Simulation summary

Crystal  Case  Functional  Lowest zone-centre optic mode frequency (negative when imaginary) [1/cm]
rutile SnO2  -1% biaxial strain in the (001) plane  rigid-ion Morse (force field)  160.9